Computed values

formula  symmetry  theory  result
GeN3Ti4  P6_3/mmc, hexagonal  DFT (r2SCAN)  Drude plasma frequency in the a direction 4.5 eV; plasma energy along the c axis 4.0 eV
CHf4N3  Pm-3m, cubic  DFT (r2SCAN)  plasma frequency 7.5 eV; vF,rms 0.99 ×10⁶ m/s; spin-summed density of states at the Fermi energy 0.26 per eV per atom; λe-ph 0.65; transport electron-phonon coupling constant 0.84; phonon energy at 50% of the integrated transport EPC strength λtr 20 meV
C36 NbZn2  P63/mmc  DFT (r2SCAN)  plasma frequency 2.5 eV; vF,rms 0.36 ×10⁶ m/s; spin-summed density of states at the Fermi energy 0.26 per eV per atom; λe-ph 0.20; transport electron-phonon coupling constant 0.20; phonon energy at 50% of the integrated transport EPC strength λtr 21 meV
monoclinic cobalt monogermanide  -  DFT (r2SCAN)  plasma frequency 4.4 eV; vF,rms 0.46 ×10⁶ m/s; ω_log 18 meV; λ-weighted rms phonon frequency √⟨ω²⟩ 21 meV; λ⟨ω²⟩ 130 meV²; phonon energy at which the cumulative electron-phonon coupling λ(ω) reaches half its total 19 meV